DFT results

HSE06+BSE run on C2H6N10O2 [P-1, #2], -2% (001) biaxial strain finished: electron–hole binding energy of the lowest direct excitonic state = 1.635 eV, photon energy of the first optically allowed exciton resonance = 3.481 eV, n(589 nm) with excitonic effects = 1.913
r2SCAN+U shifted to the HSE06 gap run on VTaLi4O6 [C2, #5] finished: RI at 589 nm (along c) = 1.91, n (λ = 589 nm, E nearly ⊥ bc) = 2.02, real part of the refractive index at 589 nm with the electric field 3° off the b axis = 2.04
r2SCAN run on ScV3O9 [C2/c] finished: hull distance = 0.0 meV/atom, cohesive energy = 6.14 eV/atom, density = 2.66 g/cm^3
r2SCAN run on Au4CaSr3As4 [C2/m, #12] finished: density = 7.955 g/cm^3, average nearest-neighbor distance = 2.811 angstrom, a-axis length = 18.47 angstrom, unit cell dimension b = 4.472 angstrom, cell length c = 7.736 angstrom, lattice angle β of the conventional cell = 114.7 deg
r2SCAN run on Al4GaAgS8 [P-42m, #111] finished: formation energy from the elements = -1.06 eV/atom
PBEsol run on Al6MoZr [P4/mmm, #123] finished: modulus of rigidity = 86 GPa, E = 211 GPa
r2SCAN run on Ti2Ni21B6 [Fm-3m] finished: bulk modulus B = 249 GPa
r2SCAN run on MgCu2F6 [Pnnm, #58] finished: magnetization M = 0.00 μ_B/atom
r2SCAN run on SbSO [I4/mmm, #139], under uniaxial strain of -1% in the [110] direction finished: lowest q = 0 optical phonon frequency ν_opt (minus sign if imaginary) = -103.4 cm^-1
r2SCAN+rVV10 with HSE06 band edges run on tetragonal Sr3SiO5(110)/ferroelectric orthorhombic HfO2(210) stack finished: barrier height for holes going from Sr3SiO5 to HfO2 = 0.426 eV, barrier height for electrons going from HfO2 to Sr3SiO5 = -0.00306 eV
r2SCAN with spin–orbit coupling run on β-InSe, conduction electrons finished: maximum S²σ/τ at 300 K = 1.4 ×10¹⁰ W/(m K² s), maximum S²σ/τ at 600 K = 3.8 ×10¹⁰ W/(m K² s)
r2SCAN run on La2Ir4Ga3Sn [P-4m2] finished: formation energy from the elements = -0.78 eV/atom
r2SCAN run on antiperovskite SnMn3N finished: absolute local spin moment on Mn including SOC = 3.17 μ_B
r2SCAN run on Sn3Ca9O2 [P-3m1, #164] finished: hull distance = 20 meV/atom, cohesive energy = 3.88 eV/atom, density = 3.56 g/cm^3, formation energy with SOC = -1.435 eV/atom
r2SCAN with spin–orbit coupling run on C11H8CdClN3S [P-1] finished: spin splitting of the valence band = 0.00 meV, valence-band spin-splitting strength α_v = 0.00 eV Å, conduction-electron spin splitting = 0.00 meV, k-linear conduction-band spin-splitting coefficient = 0.00 eV Å
r2SCAN run on Al2ZnAg [P4mm, #99] finished: imaginary part of the interband dielectric function at 3 eV = 13, imaginary part of the interband dielectric function at 5 eV = 2.1